LaIrRh (Imma); PBEsol; unit cell volume (12 atoms) 220.3 Å³
orthorhombic HfWSi (Pnma, no. 62); PBEsol; cell volume V 194.5 Å³; number of formula units Z 4
ZrAl2 (P6/mmm); SevenNet-l3i5 (machine-learned potential); cell volume V (Z = 1) 53.77 Å³
Ta3NbAu (Cm); r²SCAN; unit-cell volume 178.7 Å³; number of formula units Z 2
tetragonal VPtPd₆ (P4/mmm, no. 123); HSE06 (remark: doubtful); unit cell volume 119.3 Å³; number of formula units Z 1
SbSeCl (C2/m); r2SCAN+rVV10; cell volume V 329.0 Å³; number of formula units Z 4
CsPbBr3 (I4/mcm); r²SCAN; unit cell volume (Z = 4) 814.8 Å³
Rb2PuO2F4 (C2/m); r²SCAN; cell volume 320.4 Å³; number of formula units Z 2
trigonal Ag₂ClBr (P3m1, no. 156); optB88-vdW; cell volume V 117.1 Å³; number of atoms in the cell 4; volume per atom 29.28 Å³
orthorhombic LiYVO₄ (Cmcm, no. 63); r²SCAN; cell volume V (Z = 4) 352.0 Å³; volume per atom 12.57 Å³
tetragonal MgAg₂SnSe₄ (I4̄, no. 82); r²SCAN; unit cell volume (16 atoms) 437.6 Å³
tetragonal U₂O₂Te (I4/mmm, no. 139); r²SCAN; unit cell volume 204.9 Å³; number of atoms in the cell 10; volume per atom 20.49 Å³